Computed values

| Compound | Symmetry | Method | Result |
|---|---|---|---|
| InGaO3 | P61 | r²SCAN | unit cell volume 475.6 Å³; number of atoms in the cell 30 |
| tetragonal SrCaSn₂N₄ | P4mm | r2SCAN+D3(BJ)-ATM | unit cell volume (8 atoms) 128.2 Å³; volume per atom 16.02 Å³ |
| rhombohedral Cr₄Mo | R3̄m | optPBE-vdW | cell volume (hexagonal axes, Z = 3) 187.6 Å³ |
| C14H4I6N4 | P-1 | optPBE-vdW | volume of the conventional unit cell 537.8 Å³; number of atoms in the cell 28 |
| tetragonal NbV₂Al | I4/mmm | r²SCAN | conventional cell volume 241.3 Å³; number of formula units Z 4 |
| trigonal Cd₆S₃SeTe₂ | P3m1 | PET-OMAD-S (machine-learned potential) | volume of the conventional unit cell (Z = 1) 338.9 Å³ |
| Bi12TiO20 | I23 | PBEsol | unit-cell volume 1043 Å³; number of atoms in the cell 66; volume per atom 15.81 Å³ |
| trigonal cadmium nitride | P3̄m1 | PET-OMAD-S (machine-learned potential) | cell volume (Z = 1) 74.33 Å³ |